Computed values

bismuth scandium oxide (BiScO<sub>3</sub>) in R3c, #161
functional: G0W0 from r2SCAN
G0W0 Fermi surface complexity factor for holes: 5.2
hole mass m<sub>h</sub> at the G_0W_0 level (min. over directions): 2.84 m0
G0W0 hole effective mass along the heaviest direction: 3.42 m0
assured G₀W₀ valence-band complexity factor: 3.2
assured DOS mass m<sub>d</sub>* for holes from G₀W₀: 6.91 m0